First-principles data

[HSEsol] LaAg3Zn2 (P6/mmm), on the lattice of LaPt3Zn2: calculated energy band gap = 0.0 eV